Simulation summary

## C8H11ClCoN3O5P in C2/m
r2SCAN+rVV10 results
magnetisation μ_0M: 0.11 T

## GaCsSb4 in Pnma, temperature: 600, bands: hse06, carriers: electrons, doping: 19
strained cells' stresses (r2SCAN+rVV10) results
input longitudinal modulus for the AMSET calculation: 49 GPa

## fcc zirconium, substitutional tungsten dopant, 1 in 27
r²SCAN results
density of states within about 0.4 eV of the Fermi energy: 1.404 states/eV per atom

## P-1 In4Sn3O12(01-1) on Pnnm PtO2(110)
r2SCAN+rVV10 with HSE06 band edges results
hole barrier from In4Sn3O12 into PtO2: -0.893 eV
electron barrier from PtO2 into In4Sn3O12: -0.226 eV

## 1T-hafnium(IV) sulfide, -0.75% uniaxial strain along [11-20]
r2SCAN+D3(BJ) results
lattice parameter a: 3.617 Å
unit-cell parameter c: 5.872 Å
calculated density: 6.083 g/cm^3
nearest-neighbor distance averaged over all atoms: 2.530 Å
shortest S–neighbor distance in the first coordination shell: 2.530 Å
distance from sulfur to the furthest atom in its first coordination sphere: 2.536 Å
experiment: unstrained HfS2 (CdI2 type, P-3m1): a = 3.635 Å; unstrained HfS2 (P-3m1): density = 6.03 g/cm³

## neodymium gallium garnet (Ga5Nd3O12)
r²SCAN results
elastic stiffness C11: 281 GPa
elastic stiffness C12: 114 GPa
elastic stiffness C44: 84.0 GPa
experiment: C11 = 277.8 GPa (garnet), C12 = 111.55 GPa (garnet, single crystal, 293 K), C44 = 83.85 GPa (garnet, single crystal)

## Rb2HI in R-3m
r2SCAN+rVV10 results
splitting of the top two valence bands: 0.73 eV

## Nb6MnCu in I4/mmm
r2SCAN + SOC results
magnetic anisotropy energy density: 0.20 MJ/m³
MAE: 0.17 meV per magnetic atom

## CuGd3O6 in P-1
HSE06 results
high-frequency relative permittivity: 4.71
refraction index: 2.17
optical anisotropy Δn: 0.371
reflectivity below the band gap: 0.136
electronic polarizability α_e: 17.6 Å³ per formula unit

## NiZnGeO4 in P4122
r2SCAN+U results
vib. free energy (50 K): 71 meV atom⁻¹
vib. free energy (100 K): 71 meV atom⁻¹
vib. free energy (200 K): 64 meV atom⁻¹
vib. free energy (298 K): 50 meV atom⁻¹
vib. free energy (600 K): -27 meV atom⁻¹
vib. free energy (1000 K): -185 meV atom⁻¹

## Y2PdAg in Fm-3m
r²SCAN results
imaginary part of the interband dielectric function at 0.5 eV: 31
imaginary part of the interband dielectric function at 0.75 eV: 19
imaginary part of the interband dielectric function at 1 eV: 14
imaginary part of the interband dielectric function at 1.25 eV: 7.9
imaginary part of the interband dielectric function at 1.5 eV: 5.0
imaginary part of the interband dielectric function at 2 eV: 7.2

## GaTi2 in P63/mmc
r²SCAN results
mean Bader atomic volume of titanium: 12.9 Å³
mean Bader atomic volume of gallium: 22.5 Å³

## scheelite zirconium orthogermanate, n-type conduction
r2SCAN + SOC results
highest power factor normalised by the relaxation time at 300 K: 23 ×10¹⁰ W/(m K² s)
highest power factor normalised by the relaxation time at 600 K: 41 ×10¹⁰ W/(m K² s)
highest power factor normalised by the relaxation time at 900 K: 47 ×10¹⁰ W/(m K² s)

## GaV2Ti in Ama2
r²SCAN results
modulus of rigidity (G): 70.9 GPa
E-modulus: 179 GPa
Poisson's ratio ν: 0.26
calculated density: 6.16 g/cm^3
bulk modulus of elasticity: 125 GPa
A_U: 0.09

## GeRuS in Pmn21, n-type conduction
HSE06 + SOC results
peak relaxation-time-normalized power factor at 300 K with S at least 100 μV K⁻¹ in absolute value: 7.6 ×10¹⁰ W/(m K² s)

## SnPtCa2O6 in P21/c, antisite platinum on the calcium sublattice, in the growth that favours it most
r2SCAN with HSE06 band edges results
remark: further charges may be stable
formation energy at the VBM for charge state +2: 0.14 eV
formation energy at the VBM for charge state +1: 1.21 eV
formation energy at the VBM for charge state 0: 2.69 eV